Task: estimate the r2SCAN result for IrPd2Al3 (P4/mmm, #123).
Answer: interband ε2 (0.5 eV) 46, interband ε2 (0.75 eV) 40, interband ε2 (1 eV) 22, interband ε2 (1.25 eV) 13, interband ε2 (1.5 eV) 13 and interband ε2 (2 eV) 7.7

Task: estimate the r2SCAN result for La2Ni3InGe4 (P-4m2).
Answer: interband ε2 (0.5 eV) 46, interband ε2 (0.75 eV) 26, interband ε2 (1 eV) 21, interband ε2 (1.25 eV) 20, interband ε2 (1.5 eV) 18 and interband ε2 (2 eV) 17